{"compound": "(1 1 0)-oriented BaPdSr3 surface", "space_group": "Cmc21, orthorhombic", "system": "d_slab = 7.4 Å", "method": "DFT-PBEsol", "calculated band gap [eV]": 0.00}
{"compound": "Tl4HgPu3O12", "space_group": "Im-3m", "method": "hybrid DFT (HSE06)", "calculated band gap [eV]": 1.33}
{"compound": "Au3GeSr2", "space_group": "R-3m, rhombohedral", "system": "-1.5% isotropic strain within the (0001) plane", "method": "hybrid DFT (HSE06)", "calculated band gap [eV]": 0.00}
{"compound": "AgY2Sc", "space_group": "P4/mmm", "system": "on the lattice of MgY2Sc", "method": "DFT (LDA)", "calculated band gap [eV]": 0.00}
{"compound": "AsCrF6", "space_group": "R-3", "method": "hybrid DFT (HSE06)", "calculated band gap [eV]": 4.40}
{"compound": "AsKLiRb", "space_group": "P21/m, monoclinic", "method": "SOGGA", "calculated band gap [eV]": 0.62}
{"compound": "Co2PtPdSi2", "space_group": "P4mm", "system": "+1.5% uniaxial strain along [110]", "method": "hybrid DFT (HSE06)", "calculated band gap [eV]": 0.00}
{"compound": "FLiN8Si4Sr4", "space_group": "P4nc, tetragonal", "method": "DD-r2SCANH with spin-orbit coupling", "calculated band gap [eV]": 4.34}
{"compound": "Au2IrZn3", "space_group": "Cmmm, orthorhombic", "method": "DFT (r2SCAN)", "calculated band gap [eV]": 0.00}
{"compound": "O6RhScSr3", "space_group": "R-3c, rhombohedral", "method": "hybrid DFT (HSE06)", "calculated band gap [eV]": 4.21}
{"compound": "Cl8MnTl5", "space_group": "Cmmm, orthorhombic", "method": "r2SCAN+U+rVV10", "calculated band gap [eV]": 0.12}
{"compound": "BiLa3O6", "space_group": "Ia-3, cubic", "method": "hybrid DFT (HSE06)", "calculated band gap [eV]": 3.51}